Calculated properties

GGA-PBEsol predicts that Sn2Si3C3 [Pm, no. 6] (under biaxial strain of +1% in the (100) plane) has an average volume per atom of 15.1 Å^3/atom.
r²SCAN predicts that BaIn(BO3)F2 [P63/m, no. 176] (calculated at 300 K) has a lattice thermal conductivity κL of 1.3 W m⁻¹ K⁻¹, a κL (isotopically pure) of 1.4 W m⁻¹ K⁻¹, a lattice thermal conductivity at a crystallite size of 100 nm of 1.2 W m⁻¹ K⁻¹, a phononic thermal diffusivity of 0.58 mm²/s, an isochoric heat capacity Cv of 2.32 MJ/(m³ K) and a heat-capacity-weighted relative anharmonic linewidth (% of phonon frequency) of 5.7.
HSEsol predicts that BaRuAs [P4/nmm] has a B0 of 35 GPa.
r²SCAN predicts that calcium vanadium chromium boride (CaVCrB6) [Imm2, no. 44] (under biaxial strain of +0.8% in the (001) plane) has an electronic DOS in a window of about ±0.2 eV centered on the Fermi energy of 0.384 states/eV per atom, a strain energy of 1.653 meV/atom and a half-trace of the in-plane stress tensor (compression negative) of 3.445 GPa.
r²SCAN gives high-pressure hexagonal lithium carbonate a n(C 2p) per atom summed over filled states of 1.4, an occupied C 2p band centre relative to the VBM of -6.34 eV, a n(O 2p) per atom summed over filled states of 4.9 and an occupied O 2p band centre relative to the VBM of -3.37 eV.
r²SCAN predicts that iron hafnium telluride (FeHf8Te6) [Pmmn, no. 59] has a total DOS at the Fermi energy calculated with SOC of 0.50 per eV per atom.
r²SCAN+D4 predicts that niobium triselenide (NbSe3) [P21/m, no. 11] has an a of 10.150 Å, a unit cell dimension b of 3.498 Å, a cell parameter along the c axis of 15.646 Å and a β of 108.44 degrees.
rSCAN gives IrAsTe [Pmn21, no. 31] (under biaxial strain of +2% in the (100) plane, other dimensions fixed) a calculated band gap Eg of 0.00 eV.